DFT results

Within r2SCAN meta-GGA, Gd2AgHg (Fm-3m) is found to have a magnitude of the Gd spin magnetic moment with spin-orbit coupling of 7.23 μ_B. Within r2SCAN meta-GGA, YRuGa (Pnma) is found to have an Y 4d orbital occupancy per atom of 2.0, an occupied Y 4d band centre relative to E_F of -2.28 eV, a Ru 4d orbital occupancy per atom of 7.5, an occupied Ru 4d band centre relative to E_F of -1.87 eV, a Ga 4s orbital occupancy per atom of 1.1 and an occupied Ga 4s band centre relative to E_F of -6.84 eV. Within HSE06 hybrid DFT, LaYGeN2O2 (P3m1) is found to have a V/N of 17 Å³ per atom. SrGa2Se2S2 (Cccm) (at 300 K) was studied in r2SCAN+rVV10, where its force from third-order IFCs as % of that from second-order IFCs at classical thermal displacements equals 18, its % of heat-carrying phonon scattering from 4ph processes equals 7 and its 100 × κ_C/(κ_P + κ_C) equals 4. Within r2SCAN meta-GGA, AgB3O5 (Pna21) (at 300 K) is found to have a phonon frequency below which 50% of the heat is carried of 179 cm^-1 and a phonon frequency below which 90% of the heat is carried of 566 cm^-1. Within r2SCAN meta-GGA, Ba4PtLi (C2/m) is found to have a formation enthalpy of -0.3 eV/atom. V3Zn2 (I4/mmm) was studied in r2SCAN meta-GGA, where its rigidity modulus equals 45 GPa. As_Si in HP3-silicon disulfide was studied in r2SCAN with HSE06 band edges, where its charge-state transition level (1+/0) referenced to the VBM equals 1.93 eV, its charge-state transition level (1+/0) under the CBM equals 2.28 eV, its charge-state transition level (0/1-) referenced to the VBM equals 2.25 eV and its charge-state transition level (0/1-) under the CBM equals 1.95 eV.